B3LYP gives chalcopyrite ZnSiAs2 (remark: of the electrons alone, at long wavelengths) a refractive index of 3.25 and a birefringence of 0.0299. In the lab, it shows a refractive index of 3.19 (chalcopyrite, at 10600 nm).